{"compound": "glassy As15Ge10S6Se69", "method": "r2SCAN with HSE06's shift", "remark": "a learned potential made the glass", "refractive index at 1550 nm": 2.546}
{"compound": "glassy S49Sb51", "method": "r2SCAN with HSE06's shift", "remark": "a learned potential made the glass", "refractive index at 1550 nm": 3.398}
{"compound": "glassy Ge28Se35Te37", "method": "r2SCAN with HSE06's shift", "remark": "a learned potential made the glass", "refractive index at 1550 nm": 3.315}
{"compound": "glassy Ge13Si27Te60", "method": "r2SCAN with HSE06's shift", "remark": "a learned potential made the glass", "refractive index at 1550 nm": 3.214}
{"compound": "glassy Ge9Sb16Te75", "method": "r2SCAN with HSE06's shift", "remark": "a learned potential made the glass", "refractive index at 1550 nm": 4.822}
{"compound": "glassy Ge15Se68Te17", "method": "r2SCAN with HSE06's shift", "remark": "a learned potential made the glass", "refractive index at 1550 nm": 2.841}
{"compound": "glassy Se0.6S0.3As0.1", "method": "r2SCAN with HSE06's shift", "remark": "a learned potential made the glass", "refractive index at 1550 nm": 2.501}
{"compound": "glassy Ge30Se13Te57", "method": "r2SCAN with HSE06's shift", "remark": "a learned potential made the glass", "refractive index at 1550 nm": 4.204}
{"compound": "amorphous As35Sb6Te59", "method": "r2SCAN with HSE06's shift", "remark": "a learned potential made the glass", "refractive index at 1550 nm": 4.819}
{"compound": "glassy As9S6Si14Te71", "method": "r2SCAN with HSE06's shift", "remark": "a learned potential made the glass", "refractive index at 1550 nm": 3.998}
{"compound": "amorphous Ge25Se75", "method": "r2SCAN with HSE06's shift", "remark": "a learned potential made the glass", "refractive index at 1550 nm": 2.491}
{"compound": "glassy Ge8Se60Te32", "method": "r2SCAN with HSE06's shift", "remark": "a learned potential made the glass", "refractive index at 1550 nm": 3.473}